According to DFT (r2SCAN), LaYIn6 (P4/mmm) has a shear elastic modulus of 29.2 GPa, a Young modulus of 75.0 GPa, a Poisson ratio of 0.28, a ρ of 7.37 g/cm^3, a bulk modulus of 57.5 GPa and an A^U of 0.03.
According to DFT (r2SCAN), La2Ni3CuAs4 (P-4m2) has a shear elastic modulus of 54.4 GPa, a Young modulus of 142 GPa, a Poisson ratio of 0.30, a ρ of 7.85 g/cm^3, a bulk modulus of 118 GPa and an A^U of 0.11.
At the r2SCAN+rVV10 level, CdMnGa4Se8 (P-4) shows a shear elastic modulus of 22 GPa and a Young modulus of 55 GPa.
According to r2SCAN+U, Ca3In2O6 (Pmc2_1) has a shear elastic modulus of 60 GPa and a Young modulus of 156 GPa.
According to r2SCAN+rVV10, Ba2IrGa (R3m) has a shear elastic modulus of 4.3 GPa, a Young modulus of 12.2 GPa, a Poisson ratio of 0.40, a ρ of 6.15 g/cm^3, a bulk modulus of 18.0 GPa and an A^U of 9.9.
At the DFT (r2SCAN) level, AuGe12Si16P3 (P1) shows a shear elastic modulus of 59.2 GPa, a Young modulus of 144 GPa, a Poisson ratio of 0.22, a ρ of 3.99 g/cm^3, a bulk modulus of 85.3 GPa and an A^U of 0.30.
At the DFT (r2SCAN) level, Pd7InBi2P2 (I4/mmm) shows a shear elastic modulus of 35.7 GPa, a Young modulus of 97.1 GPa, a Poisson ratio of 0.36, a ρ of 9.70 g/cm^3, a bulk modulus of 116 GPa and an A^U of 1.1.
According to DFT (r2SCAN), Ca2Ag2In3 (C2/m) has a shear elastic modulus of 24.3 GPa, a Young modulus of 63.1 GPa, a Poisson ratio of 0.30, a ρ of 6.17 g/cm^3, a bulk modulus of 52.0 GPa and an A^U of 0.42.
According to DFT (r2SCAN), Sr2Rh4CuSb3 (P-4m2) has a shear elastic modulus of 31.2 GPa, a Young modulus of 85.5 GPa, a Poisson ratio of 0.37, a ρ of 8.07 g/cm^3, a bulk modulus of 106 GPa and an A^U of 0.66.
At the r2SCAN+rVV10 level, AgZnGaSe3 (Cm) shows a shear elastic modulus of 21.1 GPa, a Young modulus of 57.0 GPa, a Poisson ratio of 0.35, a ρ of 5.58 g/cm^3, a bulk modulus of 62.5 GPa and an A^U of 0.98.
At the r2SCAN+rVV10 level, LaBi3 (Pm-3m) shows a shear elastic modulus of 14.3 GPa, a Young modulus of 39.8 GPa, a Poisson ratio of 0.39, a ρ of 10.3 g/cm^3, a bulk modulus of 58.9 GPa and an A^U of 2.9.
At the DFT (r2SCAN) level, Sc2FeIn8 (P4/mmm) shows a shear elastic modulus of 29.8 GPa, a Young modulus of 77.7 GPa, a Poisson ratio of 0.30, a ρ of 7.29 g/cm^3, a bulk modulus of 66.1 GPa and an A^U of 0.15.
At the DFT (r2SCAN) level, Ca4PdO6 (R-3c) shows a shear elastic modulus of 61 GPa and a Young modulus of 156 GPa.
At the DFT (r2SCAN) level, Sc2IrZn (Fm-3m) shows a shear elastic modulus of 50.3 GPa, a Young modulus of 133 GPa, a Poisson ratio of 0.33, a ρ of 8.33 g/cm^3, a bulk modulus of 128 GPa and an A^U of 0.41.
According to r2SCAN+U, K2Mn3V2O8(CO3) (P6_3/m) has a shear elastic modulus of 33.8 GPa, a Young modulus of 88.2 GPa, a Poisson ratio of 0.31, a ρ of 3.40 g/cm^3, a bulk modulus of 75.4 GPa and an A^U of 0.17.
At the DFT (r2SCAN) level, Li2PdGa (F-43m) shows a shear elastic modulus of 30.2 GPa, a Young modulus of 79.8 GPa, a Poisson ratio of 0.32, a ρ of 5.71 g/cm^3, a bulk modulus of 75.0 GPa and an A^U of 3.3.
At the DFT (r2SCAN) level, LuNi5 (P6/mmm) shows a shear elastic modulus of 83.5 GPa, a Young modulus of 216 GPa, a Poisson ratio of 0.29, a ρ of 10 g/cm^3, a bulk modulus of 172 GPa and an A^U of 0.11.
According to DFT (r2SCAN), MgBe2N2 (P-3m1) has a shear elastic modulus of 181 GPa and a Young modulus of 416 GPa.
At the DFT (r2SCAN) level, MgZn2-type HoRe2 shows a shear elastic modulus of 56.4 GPa, a Young modulus of 156 GPa, a Poisson ratio of 0.38, a ρ of 16.2 g/cm^3, a bulk modulus of 219 GPa and an A^U of 0.46.
According to DFT (r2SCAN), PbLaSn2SiP3S12 (P1) has a shear elastic modulus of 17 GPa and a Young modulus of 41 GPa.
According to DFT (r2SCAN), In2F3 (P-1) has a shear elastic modulus of 13.4 GPa, a Young modulus of 35.5 GPa, a Poisson ratio of 0.32, a ρ of 5.20 g/cm^3, a bulk modulus of 28.5 GPa and an A^U of 2.0.
According to r2SCAN+rVV10, In3Te2Se (I4/mmm) has a shear elastic modulus of 16.3 GPa, a Young modulus of 44.2 GPa, a Poisson ratio of 0.36, a ρ of 6.68 g/cm^3, a bulk modulus of 51.1 GPa and an A^U of 0.23.
According to r2SCAN+rVV10, indium monochloride (Cmcm) has a shear elastic modulus of 8.8 GPa, a Young modulus of 23.2 GPa, a Poisson ratio of 0.31, a ρ of 4.44 g/cm^3, a bulk modulus of 20.2 GPa and an A^U of 2.1. Experimentally, it has a density of 4.18 g/cm³ (red, 298 K).
According to DFT (r2SCAN), Y2NiGa3 (Cm) has a shear elastic modulus of 55.3 GPa, a Young modulus of 137 GPa, a Poisson ratio of 0.24, a ρ of 6.48 g/cm^3, a bulk modulus of 87.9 GPa and an A^U of 0.29.